Computed values

B2 ZrRu [Pm-3m], +3% biaxial strain in the (001) plane, other dimensions held
functional: PET-MAD-S 1.6 (machine-learned potential)
lowest zone-centre optic mode frequency (negative when imaginary): 146.8 cm-1

half-Heusler CoTiSb [#216], at 4 GPa
functional: AM05
remark: doubtful: the differences between the cells may be largely numerical noise or rounding
lowest zone-centre optic mode frequency (negative when imaginary): 252.8 cm-1

trigonal Al2WNb3C2 [#156]
functional: PET-MAD-S 1.6 (machine-learned potential)
lowest zone-centre optic mode frequency (negative when imaginary): 76.08 cm-1

rhombohedral TiZrGe [#160]
functional: DFT-PBEsol
lowest zone-centre optic mode frequency (negative when imaginary): 194.2 cm-1

NbMo2 [I4/mmm]
functional: DFT-PBE
lowest zone-centre optic mode frequency (negative when imaginary): 188.4 cm-1

δ-AuSn [P63/mmc]
functional: DFT-r2SCAN
lowest zone-centre optic mode frequency (negative when imaginary): 48.94 cm-1
phonon-limited in-plane resistivity ρab at 300 K: 10.91 uOhm cm
phonon-limited resistivity along the c axis at 300 K: 15.11 uOhm cm
electron-phonon mass enhancement parameter λ: 0.547
electron mean free path (EMFP) at 300 K: 9.668 nm
measured: resistivity 10 μΩ cm (nickel arsenide structure, 298 K, approximate), resistivity 8 μΩ cm (298 K)

cubic BaB6 [#221]
functional: MACE-MPA-0 (machine-learned potential)
lowest zone-centre optic mode frequency (negative when imaginary): 186.4 cm-1

trigonal Ta2B [#164]
functional: DFT-PBE
lowest zone-centre optic mode frequency (negative when imaginary): 121.8 cm-1

orthorhombic Si2As2O [#36]
functional: DFT-PBEsol
lowest zone-centre optic mode frequency (negative when imaginary): 68.56 cm-1
mean high-frequency relative permittivity: 9.211
mean κ_lat (T = 300 K): 12.50 W/m-K
mean κ_lat of the monoisotopic crystal at T = 300 K: 12.55 W/m-K
direction-averaged n(0): 3.035

LaAl6 [Pm-3m]
functional: MS2
lowest zone-centre optic mode frequency (negative when imaginary): -74.51 cm-1

cubic SrF2, at 15 GPa
functional: DFT-PBEsol
lowest zone-centre optic mode frequency (negative when imaginary): 299.7 cm-1
mean κ_lat (T = 300 K): 30.01 W/m-K
mean κ_lat of the monoisotopic crystal at T = 300 K: 30.17 W/m-K
measured: SrF2 (Fm-3m) at ambient pressure: thermal conductivity 0.1 W/(cm K)

delafossite CuGaO2 [R-3m], at 5 GPa
functional: PET-OMAD-S (machine-learned potential)
lowest zone-centre optic mode frequency (negative when imaginary): 119.0 cm-1
mean κ_lat (T = 300 K): 18.04 W/m-K
basal-plane (⊥ c) lattice thermal conductivity at T = 300 K: 15.60 W/m-K
κph ∥ c at 300 K: 22.92 W/m-K
mean κ_lat of the monoisotopic crystal at T = 300 K: 18.32 W/m-K

GaSe, sheet
functional: DFT-PBEsol
lowest zone-centre optic mode frequency (negative when imaginary): 53.56 cm-1

orthorhombic ordered Zr0.5Ti1.5N [#38]
functional: DFT-r2SCAN
lowest zone-centre optic mode frequency (negative when imaginary): 75.33 cm-1

trigonal ordered In0.5Al0.5P [#156]
functional: DFT-PBEsol
lowest zone-centre optic mode frequency (negative when imaginary): 72.22 cm-1
mean κ_lat (T = 300 K): 36.90 W/m-K
basal-plane (⊥ c) lattice thermal conductivity at T = 300 K: 41.82 W/m-K
κph ∥ c at 300 K: 27.06 W/m-K
mean κ_lat of the monoisotopic crystal at T = 300 K: 37.02 W/m-K

cubic Cs2GeF6 [#225]
functional: DFT-PBEsol
lowest zone-centre optic mode frequency (negative when imaginary): 59.17 cm-1

hexagonal HfTaZr2N4 [#187]
functional: MACE-MPA-0 (machine-learned potential)
lowest zone-centre optic mode frequency (negative when imaginary): 86.40 cm-1

trigonal Cd2CaAs2 [#164]
functional: DFT-PBEsol
lowest zone-centre optic mode frequency (negative when imaginary): 63.82 cm-1
mean κ_lat (T = 300 K): 2.469 W/m-K
basal-plane (⊥ c) lattice thermal conductivity at T = 300 K: 2.678 W/m-K
mean κ_lat of the monoisotopic crystal at T = 300 K: 2.483 W/m-K

trigonal ordered Ga0.5In0.5P [#156]
functional: DFT-PBEsol
lowest zone-centre optic mode frequency (negative when imaginary): 59.87 cm-1
mean κ_lat (T = 300 K): 41.44 W/m-K
basal-plane (⊥ c) lattice thermal conductivity at T = 300 K: 42.72 W/m-K
κph ∥ c at 300 K: 38.88 W/m-K
mean κ_lat of the monoisotopic crystal at T = 300 K: 42.54 W/m-K

hexagonal MoW2N3 [#187]
functional: PET-MAD-S 1.6 (machine-learned potential)
lowest zone-centre optic mode frequency (negative when imaginary): 65.59 cm-1

WGeSi [P4/nmm]
functional: DFT-PBEsol
lowest zone-centre optic mode frequency (negative when imaginary): 124.9 cm-1
phonon-limited in-plane resistivity ρab at 300 K: 20.11 uOhm cm
phonon-limited resistivity along the c axis at 300 K: 11.87 uOhm cm
electron-phonon mass enhancement parameter λ: 0.114
electron mean free path (EMFP) at 300 K: 26.78 nm

NaSbF6 [Fm-3m], at 1.5 GPa
functional: DFT-PBEsol
lowest zone-centre optic mode frequency (negative when imaginary): -51.41 cm-1

1T-TiS2, +2% equibiaxial strain in (0001)
functional: DFT (LDA)
lowest zone-centre optic mode frequency (negative when imaginary): 176.6 cm-1

rhombohedral Al4C3 [R-3m], at 8 GPa
functional: DFT-PBEsol
lowest zone-centre optic mode frequency (negative when imaginary): 166.3 cm-1
mean κ_lat (T = 300 K): 34.14 W/m-K
basal-plane (⊥ c) lattice thermal conductivity at T = 300 K: 36.19 W/m-K
κph ∥ c at 300 K: 30.05 W/m-K
mean κ_lat of the monoisotopic crystal at T = 300 K: 34.20 W/m-K